Calculated properties

Compound	Symmetry	Functional	Result
TiW3N4	Imm2	SevenNet-0 (machine-learned potential)	cell volume 164.1 Å³; number of formula units Z 2
beta-PbF2	-	LDA	cell volume 196.3 Å³; number of atoms in the cell 12
LiO	C2/m	PET-OMAD-S (machine-learned potential)	volume of the conventional unit cell 70.53 Å³; number of atoms in the cell 8; volume per atom 8.816 Å³
Ca2TiPbO6	P4/mmm	RPBE	conventional cell volume 139.6 Å³; number of atoms in the cell 10